r2SCAN+rVV10 gives C₁₉H₁₄F₃N₃ (space group P1̄, #2) an energy above hull of 262 meV/atom, a cohesive energy of 5.23 eV/atom and a density of 1.56 g/cm³.
Measurements on SiC (phase not stated) find a cohesive energy of 283 kcal/mol, or 6.14 eV per atom (heat of vaporization). Measurements on SiC (α (2H), P63mc) find a density of 3.18 g/cm³ (single crystal, whiskers). r2SCAN meta-GGA gives 87R-SiC an energy above hull of 0.0 meV/atom, a cohesive energy of 6.44 eV/atom and a density of 3.22 g/cm³.
r2SCAN+rVV10 gives TlSbP2S6 (space group P21) an energy above hull of 0.0 meV/atom, a cohesive energy of 3.46 eV/atom, a density of 3.98 g/cm³ and a formation energy with spin-orbit coupling of -0.368 eV/atom.
r2SCAN+U gives Na₂SrUF₈ (space group I4̄m2, #119) an energy above hull of 14 meV/atom and a density of 5.00 g/cm³.
r2SCAN meta-GGA predicts that Ca₆GeO₈ (space group Fm3̄m, #225) has an energy above hull of 71 meV/atom, a cohesive energy of 5.56 eV/atom and a density of 3.53 g/cm³.
r2SCAN+rVV10 predicts that RaMg2As2 (space group P-3m1) has an energy above hull of 0.0 meV/atom, a cohesive energy of 3.37 eV/atom, a density of 5.06 g/cm³ and a formation energy with spin-orbit coupling of -1.084 eV/atom.
r2SCAN+rVV10 predicts that BaSe₂F₁₀ (space group C2/c, #15) has an energy above hull of 0.0 meV/atom, a cohesive energy of 3.69 eV/atom and a density of 4.46 g/cm³.
r2SCAN meta-GGA predicts that SrGeO2S (space group Cmcm) has an energy above hull of 82 meV/atom, a cohesive energy of 4.90 eV/atom and a density of 4.16 g/cm³.
r2SCAN+rVV10 predicts that (H₃O)ClO₄ (space group P2₁/c, #14) has an energy above hull of 63 meV/atom, a cohesive energy of 3.03 eV/atom and a density of 2.24 g/cm³.
r2SCAN+U predicts that Ce₄PuO₁₀ (space group I4/mmm, #139) has an energy above hull of 1 meV/atom and a density of 7.99 g/cm³.
r2SCAN+rVV10 gives K₃SnGe₂Br₉ (space group P3̄m1, #164) an energy above hull of 71 meV/atom, a cohesive energy of 2.99 eV/atom, a density of 3.57 g/cm³ and a formation energy with spin-orbit coupling of -1.140 eV/atom.
r2SCAN meta-GGA predicts that Cs₃AuSi₄ (space group Pmmn, #59) has an energy above hull of 0.0 meV/atom, a cohesive energy of 3.25 eV/atom, a density of 4.14 g/cm³ and a formation energy with spin-orbit coupling of -0.240 eV/atom.
r2SCAN+rVV10 predicts that Ca₅MgTe₆ (space group C2/m, #12) has an energy above hull of 21 meV/atom, a cohesive energy of 4.08 eV/atom, a density of 4.42 g/cm³ and a formation energy with spin-orbit coupling of -1.747 eV/atom.
r2SCAN+rVV10 predicts that NaPbNpBr₆ (space group P3̄1c, #163) has an energy above hull of 55 meV/atom, a cohesive energy of 3.57 eV/atom, a density of 5.11 g/cm³ and a formation energy with spin-orbit coupling of -1.506 eV/atom.
r2SCAN+rVV10 predicts that C30H26I2N6Pd (space group P-1) has an energy above hull of 247 meV/atom, a cohesive energy of 5.01 eV/atom, a density of 2.01 g/cm³ and a formation energy with spin-orbit coupling of 0.036 eV/atom.
r2SCAN+rVV10 predicts that KNa₂BiI₆ (space group C2, #5) has an energy above hull of 26 meV/atom, a cohesive energy of 2.56 eV/atom, a density of 4.36 g/cm³ and a formation energy with spin-orbit coupling of -1.069 eV/atom.